Simulation summary

| Formula | Symmetry | System | Theory | Remark | Result | measured |
|---|---|---|---|---|---|---|
| scandium nickel antimonide (Sc6Ni2Sb) | Immm, #71 | - | DFT (r2SCAN) | - | resistivity × MFP, worst axis 48.1 ×10⁻¹⁶ Ω m²; spin polarization of the current 23 % | - |
| barite-type RaSO4 | - | - | DFT (r2SCAN) | - | Ra-site Vzz -13.8 ×10²¹ V/m²; EFG asymmetry parameter η at the Ra site 0.79; S-site Vzz -0.90 ×10²¹ V/m²; EFG asymmetry parameter η at the S site 0.73; magnitude of CQ(S) 1.51 MHz; highest-frequency S NQR line 0.818 MHz | - |
| La2Pd2In3 intermetallic | C2/m, #12 | - | DFT (r2SCAN) | - | volume-normalized absorption cross section of a small nanosphere in water (400–700 nm) 19 μm²/μm³; volume-normalized absorption cross section of a small nanosphere in water (700–1350 nm) 5.2 μm²/μm³ | - |
| cubic BaSe(100) deposited on trigonal La2O3(0001) | - | - | r2SCAN+rVV10 with HSE06 band edges | - | valence band offset ΔEv (positive if lower in the substrate) 1.34 eV; conduction band offset ΔEc (positive if lower in the substrate) -1.27 eV | - |
| La4AuAl3 intermetallic | P4/mmm, #123 | - | DFT (r2SCAN) | metallic, and in good metals electrons carry most of the heat | B/G ratio 2.90; longitudinal speed of sound 3.54 km/s; transverse speed of sound 1.72 km/s; average sound velocity 1.93 km/s; ΘD 191 K; minimum lattice contribution to the thermal conductivity 0.43 W/mK | - |
| Pd2CaGeSi | P4/nmm, #129 | - | DFT (r2SCAN) | - | density of states at the Fermi energy 0.45 per eV per atom | - |
| MnGe2F6 | C2/c, #15 | - | r2SCAN+U shifted to the HSE06 gap | - | n(0) 1.66; ion-clamped dielectric constant 2.74; RI at 589 nm 1.68; long-wavelength birefringence 0.043; Δn at 589 nm 0.052; Abbe value 33 | - |
| magnesium cadmium zinc telluride (MgCd2ZnTe4) | I-4, #82 | Mg vacancy | r2SCAN+rVV10 with HSE06 band edges | further charges may be stable | unpaired-spin count for q = 0 0.00; unpaired-spin count for q = -1 1; unpaired-spin count for q = -2 0.00 | - |
| Cr4InAlC2 | P-6m2 | - | DFT (r2SCAN) | - | partial DOS of Cr 3d states at EF per eV and Cr atom 0.61; partial DOS of In 5s states at EF per eV and In atom 0.025; partial DOS of In 5p states at EF per eV and In atom 0.33; partial DOS of Al 3p states at EF per eV and Al atom 0.13; partial DOS of C 2p states at EF per eV and C atom 0.096 | - |
| Zr3Co2Au3 intermetallic | P-62m, #189 | - | DFT (r2SCAN) | - | partial DOS of Zr 4d states at EF per eV and Zr atom 0.80; partial DOS of Co 3d states at EF per eV and Co atom 0.35; partial DOS of Au 5d states at EF per eV and Au atom 0.14 | - |
| Mg4TiPd5 intermetallic | P4/mmm, #123 | - | DFT (r2SCAN) | - | 3d orbital population per Ti atom (occupied states) 2.8; DOS-weighted average of E − EF over occupied Ti 3d states -2.02 eV; 4d orbital population per Pd atom (occupied states) 9.5; DOS-weighted average of E − EF over occupied Pd 4d states -3.48 eV | - |
| uranium osmium silicide (U4Os7Si6) | Im-3m, #229 | - | DFT (r2SCAN) | - | maximum magnetic moment on an individual atom 1.45 Bohr magnetons; unsigned degree of spin polarisation at EF 5 % | - |
| calcium ruthenium iridium silicide (CaRuIrSi2) | I-4m2, #119 | (100) face, thickness t = 6.2 Å | PET-OMat-S (machine-learned potential) | - | surface energy σ 1.9 J m-2 | - |
| calcium tin cadmium oxide (CaSnCd2O4) | Pmm2, #25 | - | hybrid DFT (HSE06) | - | atomic volume 18 Å3/atom | - |
| PdAuIn2 intermetallic | Fm-3m, #225 | - | MACE-MPA-0 (machine-learned potential) | - | atomic volume 19 Å3/atom | - |
| magnesium beryllium tin arsenide (MgBeSn2As4) | I-4, #82 | - | HSE06 with spin–orbit coupling | - | relaxation-time-normalized electrical conductivity of the undoped crystal at 600 K 3.8e-05 ×10¹⁸ per Ω m s; relaxation-time-normalized electrical conductivity of the undoped crystal at 900 K 0.0038 ×10¹⁸ per Ω m s | - |
| Ca4SiP4 | P4_2/nmc, #137 | - | DFT (r2SCAN) | - | constant-volume specific heat (Cv, 298 K) 0.647 J/(g K) | - |
| neodymium carbodiimide (Nd2(CN2)3) | C2/m, #12 | - | hybrid DFT (HSE06) | 4f levels left out | calculated band gap 3.6 eV | - |
| platinum aluminum oxide (PtAlO2) | R-3m, #166 | - | DFT (r2SCAN) | - | elastic stiffness C11 407 GPa; elastic stiffness C12 137 GPa; elastic stiffness C13 92.7 GPa; elastic stiffness C33 738 GPa; elastic stiffness C44 72.3 GPa; elastic stiffness C14 4.0 GPa | - |
| Mg2TiIn4 intermetallic | I4/mmm, #139 | - | PBEsol with the coupling to phonons | - | Sommerfeld coefficient 6.17 mJ/(mol K²) | - |
| NbIr2Cu intermetallic | I4/mmm, #139 | - | DFT (r2SCAN) | - | density of states at the Fermi energy 0.52 per eV per atom | - |
| RhAsS | Pca2_1, #29 | - | DFT (r2SCAN) | without LO-TO splitting | highest Γ-point phonon frequency 386 cm⁻¹ | - |
| Pt3CuGa | C2/c | - | DFT (r2SCAN) | - | elastic stiffness C11 312 GPa; elastic stiffness C12 194 GPa; elastic stiffness C13 151 GPa; elastic stiffness C22 273 GPa; elastic stiffness C23 182 GPa; elastic stiffness C33 333 GPa | - |
| beta-cristobalite silica | I-42d, #122 | [110], [001] shear strain component = +4.5% | GW (G0W0 from PBEsol) | - | calculated band gap 8.7 eV | unstrained SiO2 (hexagonal, P3121): band gap 8.9 eV (direct) |
| Zr2IrIn intermetallic | P4/mmm, #123 | - | DFT (r2SCAN) | - | shear modulus 67.5 GPa; Young modulus 173 GPa; negative ratio of transverse to axial strain 0.28; crystallographic density Dx 10.2 g/cm3; bulk modulus 129 GPa; AU 0.07 | - |
| Zn3Se2Te | Imm2 | -3% biaxial strain in the (001) plane | DFT-PBEsol | - | frequency of the lowest Γ-point optical mode (negative values denote imaginary frequencies) 53.17 cm⁻¹ | - |
| magnesium mercury cadmium selenide (MgHgCd2Se4) | I-42m, #121 | antisite Cd on the Mg sublattice, under the most favorable growth conditions for the defect | r2SCAN+rVV10 with HSE06 band edges | - | formation energy at the VBM for charge state +2 0.25 eV; formation energy at the VBM for charge state +1 0.30 eV; formation energy at the VBM for charge state 0 -0.02 eV | - |
| Cr2Mn intermetallic | P-3m1, #164 | (01-11) face | r2SCAN+rVV10 | - | surface energy σ 2.0 J m-2 | - |
| molybdenum indium carbide (Mo2In2C) | P6_3/mmc, #194 | (0001)-plane biaxial strain: +1% | DFT (r2SCAN) | - | DOS near EF (about ±0.2 eV) 0.489 states/eV per atom; E_strained − E_unstrained 2.703 meV per atom; mean in-plane stress σ∥ (positive = tensile) 2.644 GPa | - |
| C14H22I2N2O4PtS2 | P-1 | - | r2SCAN+rVV10 | - | dE_g/dP -6.4 meV/GPa; calculated dE_g/d ln V 0.07 eV; calculated dE_g^dir/d ln V 0.04 eV; bulk modulus 11.3 GPa | - |
| CuMg2AlSe4 | I-42m | at 600 K | DFT (r2SCAN) | - | median MFP of heat-carrying phonons 41 nm; thermal-conductivity-weighted median phonon group velocity 2.2 km/s; median τ of heat-carrying phonons 17 ps | - |
| cobalt manganese oxide (CoMn4O8) | R-3m, #166 | - | r2SCAN+U | - | Co-site Vzz 11.5 ×10²¹ V/m²; EFG asymmetry parameter η at the Co site 0.00; magnitude of CQ(Co) 117 MHz; highest-frequency Co NQR line 25.0 MHz | - |